DFT results

We ran r²SCAN with HSE06 band edges on Sc_{Mg} in magnesium scandium sulfide thiospinel (in the growth that favours it most) and found that its defect formation energy of the +1 charge state for E_F at the valence band edge is -1.49 eV and its defect formation energy of the 0 charge state for E_F at the valence band edge is 1.10 eV.

When MnCoNiSb (F-43m) is calculated with DFT (r2SCAN), the real part ε_1 of the complex permittivity for 633 nm light is 7.2 and the imaginary part of the dielectric function at 633 nm is 26.